## tetragonal NiRhIr2 (I-4m2, #119)
r2SCAN results
energy above the convex hull: 17 meV/atom
atomization energy per atom: 6.09 eV atom⁻¹
density of states at the Fermi level: 1.09 per eV per atom
bare Sommerfeld coefficient: 10.28 mJ/(mol K²)
crystal density: 17.09 g cm⁻³
heat of formation with spin-orbit effects included: -0.017 eV atom⁻¹